## tetragonal Lu3N11Si6 (P4bm)
r2SCAN meta-GGA results
unit cell volume (40 atoms): 465.6 Å³